Calculated properties

## Pnna BiTaO4(110) on F-43m BAs(110)
r2SCAN+rVV10 results
W_sep: 1.92 J/m²
minimum distance across the interface d_min: 1.41 Å
dipole-induced potential shift at the interface: -1.09 eV

## bilayer of TaPd2Te3
r2SCAN+rVV10 results
remark: this method failed a lab check: work of separation
work of separation W_sep: 0.378 J/m²

## WSe2 (0001) [P63/mmc]/BaSiF6 (11-20) [R-3m]
r2SCAN+rVV10 results
W_sep: 0.268 J/m²
minimum distance across the interface d_min: 3.05 Å
dipole-induced potential shift at the interface: 0.0613 eV

## Cu3Au (111)/ZnTiO3 (10−14) stack
r2SCAN+rVV10 results
remark: this method failed a lab check: a work of adhesion's change between two substrates
W_sep: 0.96 J/m²
work of adhesion Wad (at most 2γ_metal): 0.96 J/m²
Young contact angle θY: 114 degrees